MoAl$_{5}$ (R$\bar{3}$c) | PBEsol+DMFT | electronic heat capacity coefficient γ: 4.032 mJ/(mol K²)